DFT results

rhenium tetraboride (ReB4) (P63/mmc, No. 194); HSE; conventional cell volume (10 atoms) 79.10 Å³
Ge1 Na1 S2 (R-3m, No. 166); r2SCAN+rVV10; cell volume (hexagonal axes, 12 atoms) 228.5 Å³
hcp platinum (P63/mmc, No. 194); MS-PBEl; conventional cell volume 30.04 Å³; number of atoms in the cell 2
B2 Nb1 O6 Rb1 (R-3m, No. 166); r²SCAN; unit-cell volume (hexagonal axes) 394.5 Å³; number of formula units Z 3; volume per atom 13.15 Å³
orthorhombic lanthanum indium oxide; GGA-PBE; volume of the conventional unit cell (20 atoms) 289.5 Å³
Ga4 Ir1 Rh1 (P4/mmm, No. 123); r²SCAN; volume of the unit cell 100.8 Å³; number of formula units Z 1
In5 Mg1 (I4/mcm, No. 140); r2SCAN+rVV10; volume of the unit cell (Z = 4) 614.2 Å³
Bi1 Cl1 I2 (C2/m, No. 12); r2SCAN+rVV10; unit-cell volume 630.9 Å³; number of atoms in the cell 16; volume per atom 39.43 Å³